crystal; theory; remark; result
F-43m YNiSb(110) on F-43m ThNiSn(110); r²SCAN+rVV10; -; "separation work 3.21 J m-2; minimum atom–atom distance between film and substrate 2.74 Å; interface dipole potential step ΔV 0.160 eV"
Co2Si-type Ni2Ge (001) on top of rhombohedral Ni3Se2 (01-12); r²SCAN+rVV10; -; "separation work 1.98 J m-2; minimum atom–atom distance between film and substrate 2.23 Å; interfacial contact potential -0.30 eV"
Fm-3m NiSi2(111) on R-3c AlF3(10-11); r²SCAN+rVV10; this method failed a lab check: work of separation; separation work 0.38 J m-2
α-Li2O (111) on top of rhombohedral ZnSnF6 (01-12); r²SCAN+rVV10; -; "separation work 0.275 J m-2; minimum atom–atom distance between film and substrate 1.99 Å; interface dipole potential step ΔV -1.62 eV"
hexagonal PtSb (10-10) on top of tetragonal BaWO4 (001); r²SCAN+rVV10; this method failed a lab check: work of separation; separation work 0.274 J m-2
orthorhombic La4O4Se3 (100) on top of monoclinic Gd3BiO3 (001); r²SCAN+rVV10; -; "separation work 1.14 J m-2; minimum atom–atom distance between film and substrate 2.29 Å; interface dipole potential step ΔV 0.945 eV"
P63/mmc Ti3Al(10-10) on R3m GeTe(11-20); r²SCAN+rVV10; this method failed a lab check: work of separation; separation work 2.57 J m-2
I4/mmm SrGa4(112) on P63cm GdInO3(10-10); r²SCAN+rVV10; this method failed a lab check: work of separation; separation work 1.40 J m-2